Calculated properties

PET-OMat-S (machine-learned potential) run on RuAl2 [I4/mmm] finished: unit-cell volume (Z = 2) = 84.05 Å³
DFT (LDA) run on Mg3Hg3S4Te2 [P3m1] finished: unit-cell volume (Z = 1) = 320.8 Å³, volume per atom = 26.73 Å³
DFT-r2SCAN run on Na2AsInTe4 [P2/m] finished: unit-cell volume (Z = 1) = 236.0 Å³, volume per atom = 29.50 Å³
vdW-DF-cx run on Ag5CuSn6 [P-3m1] finished: unit-cell volume = 269.4 Å³, number of formula units Z = 1, volume per atom = 22.45 Å³
SevenNet-0 (machine-learned potential) run on ScNi4Cd [F-43m] finished: unit-cell volume = 326.3 Å³, number of atoms in the cell = 24
PET-OMat-S (machine-learned potential) run on tetragonal scheelite bismuth vanadate finished: unit-cell volume (24 atoms) = 315.8 Å³
SevenNet-l3i5 (machine-learned potential) run on Pt3Cu2 [R-3m] finished: unit-cell volume (hexagonal axes, 15 atoms) = 215.2 Å³
DFT-r2SCAN run on Hf3ZnN [Cmcm] finished: unit-cell volume (Z = 4) = 325.0 Å³
DFT-r2SCAN run on Al2In3NAs4 [Cm] finished: unit-cell volume = 459.9 Å³, number of atoms in the cell = 20, volume per atom = 23.00 Å³
r²SCAN+rVV10 run on V2Au3P3 [Pmmn] finished: unit-cell volume = 1213 Å³, number of formula units Z = 10
DFT-r2SCAN run on Ca6RhAg2 [P-62m] finished: unit-cell volume (Z = 1) = 255.7 Å³
r²SCANh run on CdGaAlSiAs4 [I-4] finished: unit-cell volume = 371.8 Å³, number of formula units Z = 2